Calculated properties

compound	symmetry	case	theory	remark	result
Tm4O4(BO3)Cl	P21/c	Cl vacancy, in the growth that favours it most	r2SCAN with HSE06 band edges	further charges may be stable	formation energy with Fermi level at valence band top (charge +1) -2.91 eV; formation energy with Fermi level at valence band top (charge 0) 1.86 eV; formation energy with Fermi level at valence band top (charge -1) 7.37 eV
Ba1 Cd2 Pt1	Cmcm	-	r2SCAN	-	absorption of a small sphere in water (400 to 700 nm) 22 μm²/μm³; absorption of a small sphere in water (700 to 1350 nm) 6.8 μm²/μm³
Pt2 Rh1 Zn3 Zr3	P6̄2m	-	r2SCAN	-	interband ε2 (0.5 eV) 112; interband ε2 (0.75 eV) 48; interband ε2 (1 eV) 36; interband ε2 (1.25 eV) 19; interband ε2 (1.5 eV) 16; interband ε2 (2 eV) 22
W₅Si₃ (pentatungsten trisilicide)	C2/c	bismuth substitutional on tungsten (Bi_W) (15-fold site), site fraction 1/20	HSE06	-	substitution energy 4.65 eV
Al2 Cu1 Ni4	P2₁/m	-	r2SCAN	-	volume 11.3 Å³/atom
F-43m YPtSb(110) on R-3m Ca2PI(10-14)	-	-	r2SCAN+rVV10	-	work of separation 0.820 J/m²; shortest distance across 2.53 Å; interface dipole 0.862 eV
Ag2 Br1 F2	Immm	-	r2SCAN	-	energy of formation -0.98 eV/atom
junction between germanium and In₀.₁₈₇₅Al₀.₂₅Ga₀.₅₆₂₅As (substrate: Ge(110))	-	-	HSE06 + SOC	-	hole barrier from the first layer into the second 0.642 eV; calculated first layer's gap 0.716 eV; calculated second layer's gap 1.444 eV
Fm3̄m copper(111) on P4₂/mnm iridium oxide (110), coincidence cell 3	-	-	r2SCAN+rVV10	-	work of separation 2.31 J/m²; shortest distance across 1.89 Å; contact potential -1.07 eV
Ta₂O₅ (tantalum pentoxide)	Cmcm	-	r2SCAN	-	distance to the next valence band 0.36 eV
As4 Cd4 Si1	I4₁/amd	(112) surface plane	r2SCAN+rVV10	-	surface energy 0.50 J/m2
Pt2 Se5 Te1 Ti1	Cm	-	r2SCANh	-	calculated band gap 0.67 eV
Ba2 Br1 C1 I1 N2	P1	-	evGW0+BSE	-	binding energy of the lowest direct exciton 0.989 eV; refractive index at 589 nm with excitons 1.928
Ga4 Mn1	Im3̄m	-	r2SCAN	-	volume 17.3 Å³/atom
CaF2	Fm-3m	Na on Ca's site next to O on F's site	PBE0	the host may rearrange around Na_Ca–O_F(0); the host may rearrange around O_F(+1)	binding energy (positive if they attract) (Na_Ca(-1) + O_F(+1) → Na_Ca–O_F(0)) 0.92 eV
P4/nmm bismuth oxychloride (001) on F4̄3m NbRuSb(100)	-	-	r2SCAN+rVV10	-	work of separation 0.67 J/m²; shortest distance across 2.42 Å; interface dipole 0.68 eV
S3 Ta1 Te1 Zr1	P3m1	lattice fixed to that of TaMoS₃Te	r2SCAN+D3(BJ)	-	density of states within about 0.2 eV of the Fermi level 0.789 states/eV per atom
Mg4 Pt1 Sn1	C2/c	-	r2SCAN	-	mean Bader charge (Mg) 1.46 e; mean Bader charge (Pt) -3.06 e; mean Bader charge (Sn) -2.77 e
Ca2 In3 Zn2	Cmcm	-	r2SCAN	-	colour CIELAB (L*) 82; colour CIELAB (a*) -1; colour CIELAB (b*) -4; colour CIELAB (C*) 4
jadeite (NaAlSi2O6)	C2/c	(11-1) surface, ending in NaO over SiO	r2SCAN	-	filled surface states above valence top 1.87 eV; empty surface states below conduction bottom 0.11 eV; tensile surface stress averaged over directions 0.1 N/m
Cd1 O6 Pt1 Sb1	P3̄1c	-	r2SCAN	-	nearest neighbours (Pt–O) 1.98 Å; nearest neighbours (Sb–O) 2.00 Å; nearest neighbours (Cd–O) 2.31 Å
Co1 Fe1 Ge2 O6	C2/c	-	r2SCAN+U	without LO-TO splitting	top optical phonon 819 cm-1
Al7 N8 Y1	Cm	aluminum on the nitrogen site (Al_N), Wyckoff 2a (0.7, 0, 0.01), at the chemical potential limit that most favors the defect	r2SCAN with HSE06 band edges	-	formation energy with Fermi level at valence band top (charge +1) 2.84 eV; formation energy with Fermi level at valence band top (charge 0) 5.51 eV; formation energy with Fermi level at valence band top (charge -1) 8.65 eV; formation energy with Fermi level at valence band top (charge -2) 12.30 eV
Br5 Cs2 Cu1	I4mm	-	r2SCAN+rVV10	-	energy above hull 40 meV/atom; cohesive energy 2.83 eV/atom; density 4.27 g/cm³